Computed values

Pu2NiSb4 (P-4m2, No. 115), Sb-121 Moessbauer spectrometry by r²SCAN+rVV10 => average isomer shift relative to InSb 0.05 mm/s
Sb3O(PO4)3 (P21/m, No. 11), Sb-121 Moessbauer spectrometry by r2SCAN => average isomer shift relative to InSb -3.27 mm/s
GaSb3Se6 (Cmc21, No. 36), Sb-121 Moessbauer spectrometry by r²SCAN+rVV10 => average isomer shift relative to InSb -5.98 mm/s
NiAgSb4 (P21/c, No. 14), Sb-121 Moessbauer spectrometry by r2SCAN => average isomer shift relative to InSb -1.67 mm/s
Sr2CaRh4Sb3 (P-4m2, No. 115), Sb-121 Moessbauer spectrometry by r2SCAN => average isomer shift relative to InSb 1.93 mm/s
VSb3(PO4)4 (Pm, No. 6), Sb-121 Moessbauer spectrometry by r2SCAN => average isomer shift relative to InSb -8.60 mm/s
Ca3GaSb3 (Cmce, No. 64), Sb-121 Moessbauer spectrometry by r²SCAN+rVV10 => average isomer shift relative to InSb 1.03 mm/s
Ta4Co5Sb5 (I-4, No. 82), Sb-121 Moessbauer spectrometry by r2SCAN => average isomer shift relative to InSb 2.72 mm/s
MgPd15Sb4 (P4/mmm, No. 123), Sb-121 Moessbauer spectrometry by r2SCAN => average isomer shift relative to InSb 0.47 mm/s
NbVRu2Sb2 (Pm), 121Sb Mössbauer spectrum by r2SCAN => average isomer shift relative to InSb 2.80 mm/s
BaPt2Sb2 (C2/m, No. 12), Sb-121 Moessbauer spectrometry by r2SCAN => average isomer shift relative to InSb 0.28 mm/s
Sn3Sb2Te (Fddd), 121Sb Mössbauer spectrum by r²SCAN+rVV10 => average isomer shift relative to InSb -1.04 mm/s
Ba8Sb4H2O (I4/mmm), 121Sb Mössbauer spectrum by r²SCAN+rVV10 => average isomer shift relative to InSb 1.27 mm/s